Calculated properties

## chalcopyrite AgInS₂, p-type carriers
HSE06+SOC results
Seebeck coefficient at room temperature and a carrier concentration of 1e+18 cm⁻³: 497 μV/K
Seebeck coefficient at room temperature and a carrier concentration of 1e+19 cm⁻³: 307 μV/K
Seebeck coefficient at room temperature and a carrier concentration of 1e+20 cm⁻³: 157 μV/K
Seebeck coefficient at room temperature and a carrier concentration of 1e+21 cm⁻³: 70 μV/K

## spinel CdIn₂O₄, n-type conduction
r²SCAN+SOC results
Seebeck coefficient at room temperature and a carrier concentration of 1e+18 cm⁻³: -289 μV/K
Seebeck coefficient at room temperature and a carrier concentration of 1e+19 cm⁻³: -118 μV/K
Seebeck coefficient at room temperature and a carrier concentration of 1e+20 cm⁻³: -31 μV/K

## rhombohedral BiSbTe₃ (space group R3m), p-type carriers
r²SCAN+SOC results
remark: The undoped crystal's own electrons and holes change the coefficient by 10 μV/K or more up to 10¹⁹ per cm³ at 300 K, up to 10²⁰ at 600 K and up to 10²⁰ at 900 K, and the second set's often at heavier doping and lower temperature too. Those values hang on the gap, and on giving electrons and holes the same relaxation time. r2SCAN usually makes a gap too narrow. HSE06 gives these bands a gap of 0.06 eV
Seebeck coefficient at room temperature and a carrier concentration of 1e+18 cm⁻³: 57 μV/K
Seebeck coefficient at room temperature and a carrier concentration of 1e+19 cm⁻³: 174 μV/K
Seebeck coefficient at room temperature and a carrier concentration of 1e+20 cm⁻³: 113 μV/K
Seebeck coefficient at room temperature and a carrier concentration of 1e+21 cm⁻³: 33 μV/K

## AlPO4 (space group P21), holes
HSE06+SOC results
Seebeck coefficient at room temperature and a carrier concentration of 1e+18 cm⁻³: 707 μV/K
Seebeck coefficient at room temperature and a carrier concentration of 1e+19 cm⁻³: 508 μV/K
Seebeck coefficient at room temperature and a carrier concentration of 1e+20 cm⁻³: 310 μV/K
Seebeck coefficient at room temperature and a carrier concentration of 1e+21 cm⁻³: 121 μV/K

## tetragonal BaLa₂ZnS₅ (space group I4/mcm), p-type carriers
r²SCAN+SOC results
Seebeck coefficient at room temperature and a carrier concentration of 1e+18 cm⁻³: 522 μV/K
Seebeck coefficient at room temperature and a carrier concentration of 1e+19 cm⁻³: 328 μV/K
Seebeck coefficient at room temperature and a carrier concentration of 1e+20 cm⁻³: 161 μV/K
Seebeck coefficient at room temperature and a carrier concentration of 1e+21 cm⁻³: 49 μV/K

## hexagonal YN (space group P6₃/mmc), p-type carriers
r²SCAN+SOC results
Seebeck coefficient at room temperature and a carrier concentration of 1e+18 cm⁻³: 423 μV/K
Seebeck coefficient at room temperature and a carrier concentration of 1e+19 cm⁻³: 231 μV/K
Seebeck coefficient at room temperature and a carrier concentration of 1e+20 cm⁻³: 81 μV/K
Seebeck coefficient at room temperature and a carrier concentration of 1e+21 cm⁻³: 39 μV/K

## monoclinic Bi₄GeS₇ (space group Cm), n-type conduction
r²SCAN+SOC results
remark: The undoped crystal's own electrons and holes change the coefficient by 10 μV/K or more up to 10¹⁹ per cm³ at 600 K and up to 10¹⁹ at 900 K, and the second set's often at heavier doping and lower temperature too. Those values hang on the gap, and on giving electrons and holes the same relaxation time. r2SCAN usually makes a gap too narrow. HSE06 gives these bands a gap of 0.56 eV
Seebeck coefficient at room temperature and a carrier concentration of 1e+18 cm⁻³: -334 μV/K
Seebeck coefficient at room temperature and a carrier concentration of 1e+19 cm⁻³: -155 μV/K
Seebeck coefficient at room temperature and a carrier concentration of 1e+20 cm⁻³: -48 μV/K

## B2 ZrZn, p-type carriers
HSE06+SOC results
Seebeck coefficient at room temperature and a carrier concentration of 1e+18 cm⁻³: 35 μV/K
Seebeck coefficient at room temperature and a carrier concentration of 1e+19 cm⁻³: 35 μV/K
Seebeck coefficient at room temperature and a carrier concentration of 1e+20 cm⁻³: 38 μV/K
Seebeck coefficient at room temperature and a carrier concentration of 1e+21 cm⁻³: 33 μV/K

## Ga2SeS2 (space group Imm2), electrons
r²SCAN+SOC results
Seebeck coefficient at room temperature and a carrier concentration of 1e+18 cm⁻³: -313 μV/K
Seebeck coefficient at room temperature and a carrier concentration of 1e+19 cm⁻³: -136 μV/K
Seebeck coefficient at room temperature and a carrier concentration of 1e+20 cm⁻³: -60 μV/K

## Bi6HfO8(PO4)2 (space group C2), holes
r²SCAN+SOC results
Seebeck coefficient at room temperature and a carrier concentration of 1e+18 cm⁻³: 722 μV/K
Seebeck coefficient at room temperature and a carrier concentration of 1e+19 cm⁻³: 524 μV/K
Seebeck coefficient at room temperature and a carrier concentration of 1e+20 cm⁻³: 326 μV/K
Seebeck coefficient at room temperature and a carrier concentration of 1e+21 cm⁻³: 129 μV/K

## rhombohedral IrF₃ (space group R3̄c), n-type conduction
HSE06+SOC results
Seebeck coefficient at room temperature and a carrier concentration of 1e+18 cm⁻³: -760 μV/K
Seebeck coefficient at room temperature and a carrier concentration of 1e+19 cm⁻³: -562 μV/K
Seebeck coefficient at room temperature and a carrier concentration of 1e+20 cm⁻³: -365 μV/K
Seebeck coefficient at room temperature and a carrier concentration of 1e+21 cm⁻³: -180 μV/K

## double perovskite Sr₂AlTaO₆, p-type carriers
HSE06+SOC results
Seebeck coefficient at room temperature and a carrier concentration of 1e+18 cm⁻³: 708 μV/K
Seebeck coefficient at room temperature and a carrier concentration of 1e+19 cm⁻³: 510 μV/K
Seebeck coefficient at room temperature and a carrier concentration of 1e+20 cm⁻³: 315 μV/K
Seebeck coefficient at room temperature and a carrier concentration of 1e+21 cm⁻³: 141 μV/K